Computed values

| Compound | Theory | Remark | Result |
|---|---|---|---|
| nickel monoaluminide (110)/titanium disilicide (111) (C54 type) interface | r2SCAN+rVV10 | - | spacing 1.55 Å |
| nickel(111)/wolframite-type zinc tungstate (010) interface | r2SCAN+rVV10 | - | spacing 1.94 Å |
| Mo(110) on ZnGa2O4(001) (spinel structure) | r2SCAN+rVV10 | - | spacing 1.88 Å |
| iridium(111)/carbon(0001) (graphite type) interface | r2SCAN+rVV10 | - | spacing 3.49 Å |
| tin(100)/orthorhombic perovskite-type lanthanum gallate (120) interface | r2SCAN+rVV10 | - | spacing 2.11 Å |
| yttrium(0001)/rock salt-type lithium fluoride (001) interface | r2SCAN+rVV10 | - | spacing 2.68 Å |
| silver(111)/zircon-type hafnium silicate (100) interface | r2SCAN+rVV10 | - | spacing 2.21 Å |
| CuAu(101)/olivine-type beryllium aluminate (100) interface | r2SCAN+rVV10 | - | spacing 2.01 Å |
| nickel(001)/orthorhombic perovskite-type sodium tantalate (010) interface | r2SCAN+rVV10 | - | spacing 1.99 Å |
| bismuth(0001)/rutile-type tin dioxide (110) interface | r2SCAN+rVV10 | - | spacing 2.06 Å |
| 1L palladium disulfide/niobium nitride (100) interface | r2SCAN+rVV10 | the sheet didn't stay whole | spacing 2.507 Å; work function of the contact 3.125 eV |
| cadmium(0001)/hafnium oxide (110) (polar orthorhombic hafnia type) interface | r2SCAN+rVV10 | - | spacing 2.56 Å |
| copper(111)/Al-terminated 211 MAX-type Nb₂AlC(0001) interface | r2SCAN+rVV10 | - | spacing 2.07 Å |
| titanium nitride (001)/valentinite-type antimony trioxide (100) interface | r2SCAN+rVV10 | - | spacing 2.84 Å |
| iridium(001)/silicon nitride (0001) (β-silicon nitride type) interface | r2SCAN+rVV10 | - | spacing 1.53 Å |
| molybdenum(110)/rock salt-type sodium fluoride (001) interface | r2SCAN+rVV10 | - | spacing 2.47 Å |
| palladium(111)/spinel-type magnesium gallate (001) interface | r2SCAN+rVV10 | - | spacing 2.29 Å |
| ruthenium aluminide (110)/fluorite-type cobalt disilicide (111) interface | r2SCAN+rVV10 | - | spacing 1.94 Å |
| nickel(111)/rock salt-type vanadium nitride (110) interface | r2SCAN+rVV10 | - | spacing 1.76 Å |
| aluminum(111)/rhombohedral trifluoride-type aluminum fluoride (011̄2) interface | r2SCAN+rVV10 | - | spacing 1.78 Å |